First-principles data

r²SCAN+rVV10 run on RbNa2YI6 (C2) finished: energy above hull = 43 meV/atom, cohesive energy = 3.16 eV/atom, density = 4.00 g/cm³, formation energy with spin-orbit coupling = -1.533 eV/atom
SevenNet-l3i5 (machine-learned potential) run on ScIn3Te6 (R3) finished: formation energy = -0.5 eV/atom
DFT (PBEsol) run on NbFe2Au8 (C2/m, #12) finished: mean distance from the Au site to its 12 nearest neighbours = 2.847 Å
r²SCAN+U run on Na3MoF6 (P21/c, #14) finished: electron density of states mass = 0.36 m_e, effective density of conduction states at 300 K = 5.4e+18 per cm³, distance to the next conduction band of its spin = 0.78 eV, distance to the conduction bottom of the other spin = 0.28 eV, hole density of states mass = 26 m_e, effective density of valence states at 300 K = 3.3e+21 per cm³
r2SCAN meta-GGA run on Y4ZrSi3 (P-31m, #162) finished: magnetic moment = 0.0 μB/atom
r²SCAN0 run on Ag2O3 (Fdd2), -3% biaxial strain in the (100) plane, other dimensions held finished: computed smallest direct gap = 3.163 eV, energy relative to the unstrained cell = 19.09 meV/atom, mean in-plane stress, positive in tension = -8.897 GPa
r2SCAN meta-GGA run on SmNi4Sn2 (I4/mcm, #140) finished: width of hyperbolic range = 0.00 eV, mean interband ε2 from 800 to 2500 nm = 29
HSE06 hybrid DFT run on monoclinic zirconium oxide (P21/c, #14), complex formed by substitutional Sr on the Zr site and interstitial H (remark: the host may rearrange around Sr_Zr–H_i(+1)) finished: metastable transition level above valence band (+1/0) = 1.28 eV, metastable transition level below conduction band (+1/0) = 3.92 eV
r²SCANh run on layered perovskite Ca3Ti2O7 (remark: without LO-TO splitting) finished: highest zone-center phonon = 824 cm-1
DFT-LDA run on HfSnSSe3 (P2/m, #10), substitutional Sb on the Sn site (next to 2 S and 4 Se), 1/4 substitution (remark: doubtful: it includes the strain energy of another functional's geometry) finished: substitution energy = 0.4 eV
r2SCAN meta-GGA run on Ba2PdPtCu6 (R-3m) finished: states at the Fermi level per eV per atom of its element (Ba 5d) = 0.075, states at the Fermi level per eV per atom of its element (Pd 4d) = 0.040, states at the Fermi level per eV per atom of its element (Pt 5d) = 0.050, states at the Fermi level per eV per atom of its element (Cu 3d) = 0.023
r2SCAN meta-GGA run on MgLaZn2In (I-4m2) finished: volume = 22 Å³/atom
r2SCAN meta-GGA run on YPdCuSi2 (I-4m2, #119) finished: resistivity at 300 K (a) = 14 μΩ cm, resistivity at 300 K (c) = 8.2 μΩ cm
r2SCAN meta-GGA run on BaLaGa3O7 (Cmm2, #35) finished: energy above hull = 0.0 meV/atom, cohesive energy = 5.54 eV/atom, density = 5.49 g/cm³
r2SCAN meta-GGA run on KLiSn (I4/mmm, #139) finished: field gradient Vzz (K) = 0.49 ×10²¹ V/m², field gradient's asymmetry (K) = 0.00, quadrupole coupling size (K) = 0.714 MHz, highest NQR line (K) = 0.357 MHz, field gradient Vzz (Li) = 0.22 ×10²¹ V/m², field gradient's asymmetry (Li) = 0.82
r²SCAN+SOC run on ScCo4In (P63mc, #186) finished: magnetic anisotropy constant = 0.53 MJ/m³, magnetic anisotropy energy = 0.069 meV per magnetic atom, magnetic anisotropy field = 1.4 T, magnetic hardness parameter = 0.88, bound on the energy product = 169 kJ/m³, spin magnetisation = 0.92 T
r²SCAN+rVV10 run on F-43m BeTe(110) on P-4m2 AlInP2(100) [zincblende (110)], fit 2 (remark: not checked against measurements) finished: valence offset (film less substrate) = 0.42 eV, conduction offset (film less substrate) = 0.65 eV
r2SCAN meta-GGA run on Rh2NiSb (P4/mmm, #123) finished: sizes of spin moments (with spin-orbit coupling, Rh) = 0.20 μB, sizes of spin moments (with spin-orbit coupling, Ni) = 0.62 μB, net spin moment (with spin-orbit coupling) = 0.88 μB per formula unit
DFT (PBEsol) run on disodium hexafluoroiridate (P-31m, #162), neutral Ir self-interstitial, 27 atoms per supercell, pure elements as reference finished: formation energy = 3.7 eV
r²SCAN+rVV10 run on La4GeBiSe2 (P2/m, #10) finished: colour CIELAB (L*) = 63, colour CIELAB (a*) = -1, colour CIELAB (b*) = -3, colour CIELAB (C*) = 3
DFT (PBEsol) run on Ta2MoN3 (P-62m, #189) finished: computed band gap = 0.0 eV
r2SCAN meta-GGA run on Nb3V3Rh2 (Pmm2) finished: unscreened plasma energy of free electrons = 3.60 eV, least unscreened plasma energy over polarisations = 3.40 eV, lowest plasmon = 10.84 eV, plasmonic quality −ε1/ε2 at 633 nm = 0.23, sunlight absorbed by an opaque piece = 32 %, daylight through a 10 nm film = 11 %
r2SCAN meta-GGA run on MgTi4N5 (C2/m, #12) finished: resistivity at 300 K = 39 μΩ cm
DFT (PBEsol) run on LaCuGa (P63/mmc, #194) finished: density = 7.089 g/cm³, mean distance to the nearest neighbour = 2.754 Å, lattice constant a = 4.408 Å, lattice constant c = 7.577 Å, mean distance from the Cu site to its 3 nearest neighbours = 2.545 Å
r2SCAN meta-GGA run on Sr4PbPt4O11 (P-1, #2) finished: shear modulus = 46.6 GPa, Young's modulus = 120 GPa, Poisson ratio = 0.29, density = 8.76 g/cm³, hydrostatic bulk modulus = 94.5 GPa, universal anisotropy index = 0.27
MACE-MPA-0 (machine-learned potential) run on Eu2HfZrP4 (P2/m) (remark: not the ground state; without LO-TO splitting) finished: highest zone-center phonon = 313 cm-1
r2SCAN meta-GGA run on MnNi2 (Pnma) finished: magnetic moment = 1.7 μB/atom
r2SCAN meta-GGA run on Pr3Si2S8I (C2/c, #15), temp. 600 K finished: lattice thermal conductivity within one 100 nm grain (a) = 0.54 W/(m K), lattice thermal conductivity within one 100 nm grain (b) = 0.58 W/(m K), lattice thermal conductivity within one 100 nm grain (c) = 0.65 W/(m K)
r²SCAN+rVV10 run on C18H14I2N2O2 (P-1, #2) finished: energy above hull = 285 meV/atom, cohesive energy = 5.05 eV/atom, density = 2.12 g/cm³, formation energy with spin-orbit coupling = -0.057 eV/atom
r2SCAN meta-GGA run on TaW2 (Fmmm) finished: resistivity times mean free path = 9.4 10⁻¹⁶ Ω m², resistivity times mean free path, along the best axis = 8.7 10⁻¹⁶ Ω m², resistivity times mean free path, along the worst axis = 10.7 10⁻¹⁶ Ω m², spin polarisation of the current, negative for the minority spin = 0.00 %
HSE06 hybrid DFT run on TlTbTe2 (R-3m, #166), electron carriers finished: Seebeck coefficient at 300 K (doping 1e+18 per cm³) = -598 μV/K, Seebeck coefficient at 300 K (doping 1e+19 per cm³) = -400 μV/K, Seebeck coefficient at 300 K (doping 1e+20 per cm³) = -208 μV/K, Seebeck coefficient at 300 K (doping 1e+21 per cm³) = -55 μV/K
r²SCAN shifted to the HSE06 gap+SOC run on Rb2PbSnSb2 (P3m1, #156) finished: computed onset above band gap = 0.16 eV, onset of direct absorption at 10 per μm = 1.53 eV, direct absorption at 589 nm = 26 per μm, efficiency of an ideal solar cell 0.5 μm thick by direct absorption = 6.6 %